Cr2V2OF6 (Fd-3m) / r2SCAN+U / V–F nearest-neighbor distance: 2.03 Å / Cr–O nearest-neighbor distance: 2.20 Å
CaPdGa2 (Cmcm) / r²SCAN / Pd–Ga nearest-neighbor distance: 2.61 Å / Ca–Pd nearest-neighbor distance: 2.86 Å
Cs2SrPa2S7 (I4/mmm) / r2SCAN+rVV10 / Pa–S nearest-neighbor distance: 2.49 Å / Sr–S nearest-neighbor distance: 3.45 Å / Cs–S nearest-neighbor distance: 3.52 Å
Ba2Au5Si2 (P4/mmm) / r²SCAN / Au–Si nearest-neighbor distance: 2.43 Å / Ba–Au nearest-neighbor distance: 3.35 Å
Ca(BF4)2 (C2/m) / r2SCAN+rVV10 / B–F nearest-neighbor distance: 1.40 Å / Ca–F nearest-neighbor distance: 2.32 Å
LiCu2AsS4 (I-42m) / r²SCAN / As–S nearest-neighbor distance: 2.22 Å / Cu–S nearest-neighbor distance: 2.28 Å / Li–S nearest-neighbor distance: 2.45 Å
BaSrMg4 (F-43m) / r²SCAN / closest Mg–Mg contact distance: 3.26 Å / Ba–Mg nearest-neighbor distance: 3.83 Å / Sr–Mg nearest-neighbor distance: 3.83 Å
SrAu3Al2 (Cmcm) / r²SCAN / Au–Al nearest-neighbor distance: 2.52 Å / Sr–Au nearest-neighbor distance: 3.30 Å